Simulation summary

Within DFT (r2SCAN), D03 TaW₃ is found to have a direction-averaged coefficient of linear thermal expansion (CLTE) at 300 K of 4.6 ppm/°C, a mean coefficient of linear thermal expansion from 300 to 1000 K of 4.8 ppm/°C, a coefficient of thermal expansion at 300 K in the full quasiharmonic approximation of 4.7 ppm/°C, a Grüneisen parameter γ at 300 K of 1.62, a thermal pressure slope αV·KT at 300 K of 3.9 MPa/K and a ZPE-induced relative change in equilibrium volume of 0.17 % of volume.